{"formula": "Fe2Mn", "sg": "Cmcm", "case": "(100) biaxial strain, ε∥ = +2.4%, ε⊥ = 0", "xc": "PET-OMat-S (machine-learned potential)", "strain energy Es [meV/atom]": 10.89, "half-trace of the in-plane stress tensor (compression negative) [GPa]": 5.088}
{"formula": "CoGa2Hf", "sg": "Cmcm", "case": "(100)-plane biaxial strain: +2%", "xc": "r2SCAN meta-GGA", "remark": "doubtful", "strain energy Es [meV/atom]": 7.839}
{"formula": "rock-salt ScN", "sg": "Fm-3m", "case": "+1.5% biaxial strain in the (110) plane", "xc": "PET-OMat-S (machine-learned potential)", "strain energy Es [meV/atom]": 7.080, "half-trace of the in-plane stress tensor (compression negative) [GPa]": 6.433}
{"formula": "KLaS2", "sg": "R-3m", "case": "uniaxial strain ∥ [1-100]: -1.5%", "xc": "revTPSS", "strain energy Es [meV/atom]": 1.388, "uniaxial normal stress (compression negative) [GPa]": -0.974}
{"formula": "MoPt4", "sg": "I4/m", "case": "(001)-plane biaxial strain: -1.2%", "xc": "MEAM (force field)", "strain energy Es [meV/atom]": 4.011, "half-trace of the in-plane stress tensor (compression negative) [GPa]": -3.720}
{"formula": "Cu2ZnCdGa2S6", "sg": "P1", "case": "+2.4% biaxial strain in the (001) plane, other dimensions held", "xc": "PET-OMAD-S (machine-learned potential)", "strain energy Es [meV/atom]": 11.93, "half-trace of the in-plane stress tensor (compression negative) [GPa]": 3.882}
{"formula": "MgHg4S2Se3", "sg": "R3m", "case": "-0.75% biaxial strain in the (0001) plane", "xc": "BEEF-vdW", "strain energy Es [meV/atom]": 0.770, "half-trace of the in-plane stress tensor (compression negative) [GPa]": -0.547}
{"formula": "SnBi2Se2Te2", "sg": "R3m", "case": "-0.8% biaxial strain in the (0001) plane", "xc": "vdW-DF-cx", "strain energy Es [meV/atom]": 0.962, "half-trace of the in-plane stress tensor (compression negative) [GPa]": -0.531}
{"formula": "ordered MgS0.8Te0.2", "sg": "I-4m2", "case": "(001)-plane biaxial strain: +2.25%", "xc": "mBEEF", "strain energy Es [meV/atom]": 4.027, "half-trace of the in-plane stress tensor (compression negative) [GPa]": 1.149}
{"formula": "LiZrPtIn", "sg": "F-43m", "case": "+1% biaxial strain in the (001) plane", "xc": "AM05", "strain energy Es [meV/atom]": 1.984, "half-trace of the in-plane stress tensor (compression negative) [GPa]": 1.814}
{"formula": "SrZrSO6", "sg": "P312", "case": "+2.4% shear strain between [11-20] and [0001]", "xc": "PET-OMat-S (machine-learned potential)", "strain energy Es [meV/atom]": 0.874, "τ_shear [GPa]": 0.882}
{"formula": "AlC2TiW2", "sg": "P63/mmc", "case": "(0001) biaxial strain, ε∥ = +3%, ε⊥ = 0", "xc": "SevenNet-l3i5 (machine-learned potential)", "strain energy Es [meV/atom]": 30.68, "half-trace of the in-plane stress tensor (compression negative) [GPa]": 12.47}
{"formula": "tetragonal GeO2", "case": "uniaxial strain ∥ [110]: -2%", "xc": "r2SCAN+D3(BJ)", "strain energy Es [meV/atom]": 5.725, "uniaxial normal stress (compression negative) [GPa]": -10.18}
{"formula": "AsCdISr", "sg": "R-3m", "case": "(0001) biaxial strain, ε∥ = +2%, ε⊥ = 0", "xc": "rVV10", "strain energy Es [meV/atom]": 5.901, "half-trace of the in-plane stress tensor (compression negative) [GPa]": 1.352}
{"formula": "AlAsHNa", "sg": "P63mc", "case": "uniaxial strain ∥ [11-20]: +2%, transverse dimensions constant", "xc": "DFT (PBEsol)", "strain energy Es [meV/atom]": 2.194, "uniaxial normal stress (compression negative) [GPa]": 1.875}
{"formula": "Bi2Sb4SeTe8", "sg": "P3m1", "case": "+4.5% shear strain between [1-100] and [11-20]", "xc": "rev-vdW-DF2", "strain energy Es [meV/atom]": 5.489, "τ_shear [GPa]": 1.184}